DFT results

With r2SCAN, we obtain for Cs2EuP4O12 (space group I-4, no. 82) a principal EFG component V_zz at the Cs site of -8.26 ×10²¹ V/m², an asymmetry parameter η of the Cs EFG tensor of 0.21, a magnitude of the Cs quadrupole coupling constant of 0.685 MHz, a highest-frequency Cs NQR line of 0.146 MHz, a principal EFG component V_zz at the Eu site of -5.57 ×10²¹ V/m² and an asymmetry parameter η of the Eu EFG tensor of 0.00.
Calculations on Sc6WTe2 (space group P-62m) with r2SCAN yield a principal EFG component V_zz at the W site of 17.7 ×10²¹ V/m², an asymmetry parameter η of the W EFG tensor of 0.00, a principal EFG component V_zz at the Te site of -2.51 ×10²¹ V/m² and an asymmetry parameter η of the Te EFG tensor of 0.00.
With r2SCAN, we obtain for La3ScIr8 (space group R3m, no. 160) a principal EFG component V_zz at the Sc site of -0.61 ×10²¹ V/m², an asymmetry parameter η of the Sc EFG tensor of 0.00, a magnitude of the Sc quadrupole coupling constant of 3.24 MHz and a highest-frequency Sc NQR line of 0.695 MHz.
With r2SCAN, we obtain for ordered Ta0.5Nb0.5W2Mo (space group P-4m2, no. 115) a principal EFG component V_zz at the Ta site of -1.03 ×10²¹ V/m², an asymmetry parameter η of the Ta EFG tensor of 0.00, a magnitude of the Ta quadrupole coupling constant of 79.3 MHz, a highest-frequency Ta NQR line of 17.0 MHz, a principal EFG component V_zz at the Nb site of 0.29 ×10²¹ V/m² and an asymmetry parameter η of the Nb EFG tensor of 0.00.